Crystal & Symmetry & Method & HSE06-calculated refractive-index anisotropy Δn & n (HSE06) & measured \\
\hline
strontium thiocyanate (Sr(SCN)$_2$) & C2/m & HSE06, on the structure from r2SCAN, of the electrons alone, at long wavelengths & 0.480 & 1.768 & - \\
B2 O4 Zn1 & Ibam, #72 & HSE06, on the structure from r2SCAN+rVV10, of the electrons alone, at long wavelengths & 0.067 & 1.668 & B2 O4 Zn1 (phase not stated): refractive index 1.673 (at 589 nm, greatest principal value) \\
calcium thiocyanate (Ca(SCN)$_2$) & C2/m & HSE06, on the structure from r2SCAN, of the electrons alone, at long wavelengths & 0.521 & 1.818 & - \\
lithium zinc arsenide (LiZnAs) & P6$_3$mc & HSE06, on the structure from r2SCAN, of the electrons alone, at long wavelengths & 0.148 & 3.333 & - \\